First-principles data

CmCrPo2O (space group C2/m) was studied in r2SCAN, where its E_above_hull equals 108 meV atom⁻¹, its cohesive energy Ec equals 4.36 eV atom⁻¹, its D(EF) equals 0.29 per eV per atom, its bare linear specific-heat coefficient γb equals 0.82 ×10⁻⁴ k_B/K per atom, its theoretical density equals 10.14 g/cc and its M_tot equals 0.00 μB per formula unit. Within r2SCAN, CuO4S (space group Pnma, No. 62) is found to have a Cv(50 K) of 17.4 J/(mol K), a Cv(100 K) of 43.8 J/(mol K), a Cv(200 K) of 76.8 J/(mol K), a Cv(298 K) of 97.8 J/(mol K), a Cv(600 K) of 129.0 J/(mol K) and a Cv(1000 K) of 141.0 J/(mol K). As measured, it has a heat capacity of 100 J/(mol K) (291 K). Cu2LaP2 (space group P-3m1, No. 164) was studied in r2SCAN, where its E_above_hull equals 33 meV atom⁻¹, its cohesive energy Ec equals 4.50 eV atom⁻¹, its D(EF) equals 0.58 per eV per atom, its bare linear specific-heat coefficient γb equals 6.85 mJ/(mol K²) and its theoretical density equals 5.91 g/cc. Within r2SCAN, Ca3Pd2Sn3 (space group C2/m, No. 12) is found to have an E_above_hull of 78 meV atom⁻¹, a cohesive energy Ec of 3.77 eV atom⁻¹, a D(EF) of 0.44 per eV per atom, a bare linear specific-heat coefficient γb of 8.24 mJ/(mol K²), a theoretical density of 5.73 g/cc and a ΔHf (incl. SOC) of -0.742 eV atom⁻¹. La2RhZn5 (space group Cmcm, No. 63) was studied in r2SCAN, where its E_above_hull equals 67 meV atom⁻¹, its cohesive energy Ec equals 3.02 eV atom⁻¹, its D(EF) equals 0.61 per eV per atom, its bare linear specific-heat coefficient γb equals 11.52 mJ/(mol K²) and its theoretical density equals 7.33 g/cc. Within PBEsol+DMFT, PtTe4Ti (space group P2/m, No. 10) is found to have a Sommerfeld coefficient γ of 10.704 mJ/(mol K²). Al10Ru2Y (space group Cmcm, No. 63) was studied in r2SCAN, where its E_above_hull equals 0.0 meV atom⁻¹, its cohesive energy Ec equals 4.61 eV atom⁻¹, its D(EF) equals 0.25 per eV per atom, its bare linear specific-heat coefficient γb equals 7.8 mJ/(mol K²) and its theoretical density equals 4.45 g/cc. Within r2SCAN, CaRh2GaGe (space group I4mm) is found to have an E_above_hull of 0.0 meV atom⁻¹, a cohesive energy Ec of 4.77 eV atom⁻¹, a D(EF) of 0.39 per eV per atom, a bare linear specific-heat coefficient γb of 4.55 mJ/(mol K²) and a theoretical density of 7.17 g/cc. NbSe4Te2V2 (space group P-6m2, No. 187) was studied in PBEsol+DMFT, where its Sommerfeld coefficient γ equals 41.265 mJ/(mol K²). Ag2InGaTe4 (space group I-4) was studied in r²SCAN+rVV10, where its phonon entropy at 50 K equals 80.0 J/(mol K), its phonon entropy at 100 K equals 171.2 J/(mol K), its phonon entropy at 200 K equals 292.8 J/(mol K), its phonon entropy at 298 K equals 368.8 J/(mol K), its phonon entropy at 600 K equals 506.4 J/(mol K) and its phonon entropy at 1000 K equals 607.2 J/(mol K). Y16Ru5In14 (space group P2/m) was studied in r2SCAN, where its E_above_hull equals 0.0 meV atom⁻¹, its cohesive energy Ec equals 4.34 eV atom⁻¹, its D(EF) equals 0.58 per eV per atom, its bare linear specific-heat coefficient γb equals 48.0 mJ/(mol K²) and its theoretical density equals 6.80 g/cc. Au3Ni5 (space group I-4m2, No. 119) was studied in PBEsol+DMFT, where its Sommerfeld coefficient γ equals 107.84 mJ/(mol K²).